{"compound": "monoclinic Ag2IrO5 (silver iridium oxide)", "space_group": "C2/c", "method": "r²SCAN", "net magnetic moment [μB per formula unit]": 0.00}
{"compound": "tetragonal Cu3SiS4", "space_group": "I-42m", "method": "r²SCAN", "magnetic moment [μB/formula unit]": 0.00}
{"compound": "trigonal RhTeI", "space_group": "P-3m1", "method": "r2SCAN+rVV10", "total magnetic moment [μB per formula unit]": 0.00}
{"compound": "Mn3Ir2Se8", "space_group": "C2/m", "method": "HISS", "remark": "not the ground state", "magnetic moment [μB per formula unit]": 11.00}
{"compound": "tetragonal Ni-Pd-Cu-Cd compound Ni4Pd4CuCd", "space_group": "P4/mmm", "method": "r²SCAN", "remark": "the magnetic order is undecided", "magnetic moment per formula unit [μB]": 3.73}
{"compound": "orthorhombic MgNi4O6 (magnesium nickel oxide)", "space_group": "Cmcm", "method": "PBE+U", "remark": "other calculations of this phase find no net moment", "magnetic moment [μB/formula unit]": 6.00}
{"compound": "tetragonal Ta2O5 (tantalum pentoxide)", "space_group": "I4_1/amd", "method": "r²SCAN", "magnetic moment per formula unit [μB]": 0.00}
{"compound": "triclinic C4H24Cl2N8NiO8S4", "space_group": "P-1", "method": "GGA-PBEsol", "remark": "another spin order may be lower", "total magnetic moment [μB/formula unit]": 2.00}
{"compound": "orthorhombic Mn3SiC", "space_group": "Cmcm", "method": "r²SCAN", "total magnetic moment per formula unit [μB]": 7.38}
{"compound": "cubic KLaHfRuO6", "space_group": "F-43m", "method": "WC", "remark": "another spin order may be lower", "net moment [μB/formula unit]": 1.86}
{"compound": "NiAgCu2", "space_group": "R3m", "method": "r2SCAN+rVV10", "remark": "doubtful", "net magnetic moment per formula unit [μB]": 0.33}
{"compound": "tetragonal Fe-Co-Ga compound FeCo5Ga2", "space_group": "P4/mmm", "method": "r²SCAN", "magnetic moment [μB per formula unit]": 10.83}
{"compound": "trigonal TaVMoS6 (tantalum vanadium molybdenum sulfide)", "space_group": "P3m1", "method": "r2SCAN+D3(BJ)", "remark": "another spin order may be lower", "total spin moment [μB/formula unit]": 1.55}
{"compound": "Fe3Co", "space_group": "Immm", "method": "r²SCAN", "net moment per formula unit [μB]": 9.87}
{"compound": "RuCu2Zn5", "space_group": "I4/mmm", "method": "r²SCAN", "net magnetic moment per formula unit [μB]": 0.84}
{"compound": "hexagonal VReS2Te2", "space_group": "P-6m2", "method": "HSEsol", "remark": "another spin order may be lower", "net moment [μB per formula unit]": 1.48}
{"compound": "AlB2-type CrB2", "space_group": "P6/mmm", "method": "BLYP", "remark": "other calculations of this phase find no net moment", "net magnetic moment per formula unit [μB]": 1.56}
{"compound": "orthorhombic Sm-Co-Ga compound Sm2CoGa3", "space_group": "Pmm2", "method": "r²SCAN", "remark": "4f moments left out", "net magnetic moment [μB/formula unit]": 0.00}
{"compound": "tetragonal KEuCu2F8 (potassium europium copper fluoride)", "space_group": "I422", "method": "r2SCAN+U", "net moment [μB/formula unit]": 8.00}
{"compound": "Ba2TiReO6", "space_group": "Fm-3m", "method": "GGA-PBEsol", "total spin moment [μB/formula unit]": 0.35}
{"compound": "hexagonal Gd5Si3 (gadolinium silicide)", "space_group": "P6_3/mcm", "method": "revPBE", "magnetic moment per formula unit [μB]": 37.66}
{"compound": "LiCuIn2Te4", "space_group": "I-4", "method": "HSE06+D3", "net moment per formula unit [μB]": 0.00}
{"compound": "tetragonal Cu2Si3P5", "space_group": "I-4m2", "method": "r²SCAN", "total spin moment [μB/formula unit]": 0.00}
{"compound": "MnAu5Zn", "space_group": "P4/mmm", "method": "r²SCAN", "magnetic moment [μB/formula unit]": 0.00}
{"compound": "rhombohedral BiSbS3", "space_group": "R3m", "method": "r2SCAN+rVV10", "magnetic moment [μB/formula unit]": 0.00}
{"compound": "tetragonal V5Te4 (vanadium telluride)", "space_group": "I4/m", "method": "BEEF-vdW", "remark": "doubtful; another spin order may be lower", "net magnetic moment per formula unit [μB]": 8.07}
{"compound": "hexagonal Ba2CaBr6 (barium calcium bromide)", "space_group": "P-62m", "method": "r2SCAN+rVV10", "total magnetic moment per formula unit [μB]": 0.00}
{"compound": "rhombohedral Ba2CoB6O12", "space_group": "R-3", "method": "r2SCAN+U", "remark": "the magnetic order is undecided", "net magnetic moment [μB per formula unit]": 3.00}
{"compound": "monoclinic RbUF5 (rubidium uranium fluoride)", "space_group": "P2_1/c", "method": "r2SCAN+U", "net moment [μB/formula unit]": 2.00}
{"compound": "trigonal V2SSe2Te", "space_group": "P3m1", "method": "PBE+D3(BJ)", "remark": "another spin order may be lower", "total magnetic moment per formula unit [μB]": 1.77}
{"compound": "trigonal Mg2NiO3 (magnesium nickel oxide)", "space_group": "P-3m1", "method": "HISS", "net moment [μB/formula unit]": 2.00}
{"compound": "N2S3Cl", "space_group": "Pbca", "method": "r2SCAN+rVV10", "magnetic moment per formula unit [μB]": 0.00}